Within r2SCAN+rVV10, CaSn3Te4 in I4/mmm is found to have a field gradient Vzz (Ca) of 0.188 ×10²¹ V/m², a field gradient's asymmetry (Ca) of 0.01, a quadrupole coupling size (Ca) of 0.186 MHz and a highest NQR line (Ca) of 0.040 MHz.

CaMg9Zn3 in C2/m was studied in r2SCAN meta-GGA, where its interband ε2 (3 eV) equals 5.7 and its interband ε2 (5 eV) equals 1.5.